* Co6 Ge3 Ta1 Ti2 (space group I4/mmm, tetragonal): r2SCAN meta-GGA conventional cell volume (24 atoms) 300.0 Å³